At the r2SCAN level, SnNi6Co (P-6m2) shows a sizes of spin moments (with spin-orbit coupling, Co) of 2.18 μB, a sizes of spin moments (with spin-orbit coupling, Ni) of 0.56 μB and a net spin moment (with spin-orbit coupling) of 5.08 μB per formula unit. At the r2SCAN level, PdAgTeO6 (P-31c) shows a sizes of spin moments (with spin-orbit coupling, Ag) of 0.44 μB and a net spin moment (with spin-orbit coupling) of 0.99 μB per formula unit. According to r2SCAN+rVV10, Bi2Pu (Cmcm) has a sizes of spin moments (with spin-orbit coupling, Pu) of 5.05 μB. At the r2SCAN level, AlB2-type YbB2 shows a sizes of spin moments (with spin-orbit coupling, Yb) of 0.20 μB. At the r2SCAN level, RuPtYBa3O9 (C2/m) shows a sizes of spin moments (with spin-orbit coupling, Ru) of 1.47 μB. At the r2SCAN+rVV10 level, SrIr (P63/mmc) shows a sizes of spin moments (with spin-orbit coupling, Ir) of 0.56 μB. At the r2SCAN+rVV10 level, NbRb2I4Br2 (C2/m) shows a sizes of spin moments (with spin-orbit coupling, Nb) of 0.67 μB. According to r2SCAN, PaK2F6 (P-62m) has a sizes of spin moments (with spin-orbit coupling, Pa) of 0.74 μB. At the r2SCAN level, ordered Ba0.5Sr1.5PuN3 (C2/m) shows a sizes of spin moments (with spin-orbit coupling, Pu) of 2.65 μB. At the r2SCAN level, Cs2Rb3PuO6 (C2/m) shows a sizes of spin moments (with spin-orbit coupling, Pu) of 1.11 μB and a net spin moment (with spin-orbit coupling) of 0.96 μB per formula unit. At the r2SCAN+U+rVV10 level, MnBaNa2I6 (R3) shows a sizes of spin moments (with spin-orbit coupling, Mn) of 4.65 μB. At the r2SCAN level, Yb(CH3ON)2(HCO2)3 (C2) shows a sizes of spin moments (with spin-orbit coupling, Yb) of 0.86 μB and a net spin moment (with spin-orbit coupling) of 0.91 μB per formula unit. At the r2SCAN level, BiMnZr4 (Pnma) shows a sizes of spin moments (with spin-orbit coupling, Mn) of 2.93 μB. According to r2SCAN, Cu5SnO10B2 (P21/c) has a sizes of spin moments (with spin-orbit coupling, Cu) of 0.65 μB and a net spin moment (with spin-orbit coupling) of 1.00 μB per formula unit. At the r2SCAN level, Hf5MnSb2 (I4/mcm) shows a sizes of spin moments (with spin-orbit coupling, Hf) of 0.14 μB, a sizes of spin moments (with spin-orbit coupling, Mn) of 2.63 μB and a net spin moment (with spin-orbit coupling) of 1.75 μB per formula unit. According to r2SCAN, TaMnRu2 (P4/mmm) has a sizes of spin moments (with spin-orbit coupling, Mn) of 3.70 μB, a sizes of spin moments (with spin-orbit coupling, Ru) of 0.18 μB and a net spin moment (with spin-orbit coupling) of 4.00 μB per formula unit. According to r2SCAN+rVV10, Ba2BiTe (Cmcm) has a sizes of spin moments (with spin-orbit coupling, Bi) of 0.00 μB. At the r2SCAN+rVV10 level, Np2YCs3Se6 (C2/m) shows a sizes of spin moments (with spin-orbit coupling, Np) of 3.59 μB and a net spin moment (with spin-orbit coupling) of 7.76 μB per formula unit. According to r2SCAN+rVV10, PaInRbCl6 (P-31c) has a sizes of spin moments (with spin-orbit coupling, Pa) of 0.86 μB and a net spin moment (with spin-orbit coupling) of 0.93 μB per formula unit. According to r2SCAN+U+rVV10, Tl2GaCrCl6 (P-1) has a sizes of spin moments (with spin-orbit coupling, Cr) of 2.85 μB. According to r2SCAN+U, UHgK2Cl6 (R3) has a sizes of spin moments (with spin-orbit coupling, U) of 1.75 μB and a net spin moment (with spin-orbit coupling) of 1.89 μB per formula unit. At the r2SCAN level, Ir6MnTi (P4/mmm) shows a sizes of spin moments (with spin-orbit coupling, Mn) of 3.50 μB. According to r2SCAN, Cr2Te3 (P-31c) has a sizes of spin moments (with spin-orbit coupling, Te) of 0.20 μB and a net spin moment (with spin-orbit coupling) of 6.12 μB per formula unit. According to r2SCAN+U, NpNaRb2Br6 (P21/c) has a sizes of spin moments (with spin-orbit coupling, Np) of 3.65 μB and a net spin moment (with spin-orbit coupling) of 3.88 μB per formula unit. At the r2SCAN+rVV10 level, USc3Na3Se8 (R-3m) shows a sizes of spin moments (with spin-orbit coupling, U) of 1.83 μB. According to r2SCAN+U, VHg2F8 (C2/m) has a sizes of spin moments (with spin-orbit coupling, V) of 0.76 μB. According to r2SCAN+U, Na3WF7 (Cm) has a sizes of spin moments (with spin-orbit coupling, W) of 0.96 μB and a net spin moment (with spin-orbit coupling) of 1.97 μB per formula unit. At the r2SCAN+rVV10 level, URaAs2 (R-3m) shows a sizes of spin moments (with spin-orbit coupling, U) of 1.93 μB and a net spin moment (with spin-orbit coupling) of 1.89 μB per formula unit. At the r2SCAN+rVV10 level, PaBaRb2S4 (P2/m) shows a sizes of spin moments (with spin-orbit coupling, Pa) of 0.85 μB and a net spin moment (with spin-orbit coupling) of 0.93 μB per formula unit. According to r2SCAN, PbPa2NpO8 (I-4m2) has a sizes of spin moments (with spin-orbit coupling, Np) of 2.53 μB and a net spin moment (with spin-orbit coupling) of 2.86 μB per formula unit. According to r2SCAN, La2MnAuC (P4/mmm) has a sizes of spin moments (with spin-orbit coupling, Mn) of 3.08 μB. At the r2SCAN+rVV10 level, PuAgBr5 (C2/c) shows a sizes of spin moments (with spin-orbit coupling, Pu) of 3.87 μB and a net spin moment (with spin-orbit coupling) of 3.88 μB per formula unit.